Cs₂MoI₆ in Fm3̄m was studied in r²SCAN, where its Θ_CW equals 200 K.
Within r2SCAN+U, FeInF₆ in R3̄ is found to have a Θ_CW of -24 K.
Within r2SCAN+U+rVV10, CsCaMnBr5 in C2/c is found to have a Θ_CW of -1.2 K.
Cu2Zn3(SO4)2(OH)6·4H2O in P-1 was studied in r2SCAN+U, where its Θ_CW equals -1.5 K.